First-principles data

When amorphous Si62B38 oxide is calculated with r2SCAN+rVV10 (remark: a learned potential made the glass), the longitudinal speed of sound is 5.05 km/s and the transverse speed of sound is 3.00 km/s.